Calculated properties

formula & space group & theory & result \\
\hline
GaBN2 & R3m & PET-OMat-S (machine-learned potential) & volume of the conventional unit cell (hexagonal axes, 24 atoms) 210.6 Å³; volume per atom 8.775 Å³ \\
LaRu2Al2B & P4/mmm & PET-MAD-S 1.6 (machine-learned potential) & volume of the conventional unit cell 100.6 Å³; number of formula units Z 1 \\
WPt2Cu & P4/mmm & PET-MAD-S 1.6 (machine-learned potential) & volume of the conventional unit cell 57.85 Å³; number of formula units Z 1 \\
Hf3ZrS7Se & P3m1 & rev-vdW-DF2 & volume of the conventional unit cell 268.8 Å³; number of formula units Z 1 \\